C22H20CdN6O10 in P-1 by r2SCAN+rVV10 → energy spacing of the two uppermost valence bands 0.56 eV